First-principles data

When the tantalum molybdenum boride TaMoB₃ (Cmcm) is calculated with r2SCAN, the partial DOS of Ta 5d states at EF per eV and Ta atom is 0.36, the partial DOS of Mo 4d states at EF per eV and Mo atom is 0.79 and the partial DOS of B 2p states at EF per eV and B atom is 0.067.
We ran r2SCAN on intermetallic Ca₂MgAu₃ (P-3m1) and found that its partial DOS of Ca 3d states at EF per eV and Ca atom is 0.60 and its partial DOS of Au 5d states at EF per eV and Au atom is 0.042.
When Hf5ZrRu6 (Cmmm) is calculated with r2SCAN, the partial DOS of Hf 5d states at EF per eV and Hf atom is 0.15, the partial DOS of Zr 4d states at EF per eV and Zr atom is 0.18 and the partial DOS of Ru 4d states at EF per eV and Ru atom is 0.11.
We ran r2SCAN on intermetallic Ta₂IrPd₆ (C2/m) and found that its partial DOS of Ta 5d states at EF per eV and Ta atom is 0.70, its partial DOS of Ir 5d states at EF per eV and Ir atom is 0.53 and its partial DOS of Pd 4d states at EF per eV and Pd atom is 0.30.
When the zirconium ruthenium indium silicide Zr₂Ru₅InSi₂ (P4/mbm) is calculated with r2SCAN, the partial DOS of Zr 4d states at EF per eV and Zr atom is 0.28, the partial DOS of Ru 4d states at EF per eV and Ru atom is 0.48, the partial DOS of In 5s states at EF per eV and In atom is 0.013, the partial DOS of In 5p states at EF per eV and In atom is 0.11 and the partial DOS of Si 3p states at EF per eV and Si atom is 0.11.
We ran r2SCAN on intermetallic TiMnPt₆ (P6₃/mmc) and found that its partial DOS of Ti 3d states at EF per eV and Ti atom is 0.49, its partial DOS of Mn 3d states at EF per eV and Mn atom is 0.25 and its partial DOS of Pt 5d states at EF per eV and Pt atom is 0.83.
When Cr (Im-3m) is calculated with r2SCAN, the partial DOS of Cr 3d states at EF per eV and Cr atom is 0.071.
When Al1 C2 Mn4 Si1 (P-6m2) is calculated with r2SCAN, the partial DOS of Mn 3d states at EF per eV and Mn atom is 0.63, the partial DOS of Al 3p states at EF per eV and Al atom is 0.13, the partial DOS of Si 3p states at EF per eV and Si atom is 0.18 and the partial DOS of C 2p states at EF per eV and C atom is 0.078.